{"compound": "LaCuAu11", "space_group": "C2/m, #12", "method": "r2SCAN", "interband imaginary permittivity ε″ at 3 eV": 9.0, "interband imaginary permittivity ε″ at 5 eV": 5.4}